When InSe(0001) (P6̄m2) with a cubic SrN₂O₆(111) overlayer is calculated with r2SCAN+rVV10 with HSE06 band edges, the hole barrier from the film into the substrate is -4.22 eV and the electron barrier from the substrate into the film is 0.46 eV.